DFT results

We ran SCAN+rVV10 on cubic GeTe and found that its volume of the unit cell is 206.9 Å³, its number of formula units Z is 4 and its volume per atom is 25.86 Å³.
When Ba4SbP in Cmcm, no. 63 is calculated with rev-vdW-DF2, the cell volume is 970.0 Å³ and the number of formula units Z is 4.
When KBa2NbS4F2 in P-1 is calculated with r2SCAN+rVV10, the cell volume V (Z = 2) is 541.8 Å³ and the volume per atom is 27.09 Å³.
When TiMg6Se8 in Fm-3m, no. 225 is calculated with r²SCAN, the cell volume V is 1285 Å³, the number of formula units Z is 4 and the volume per atom is 21.41 Å³.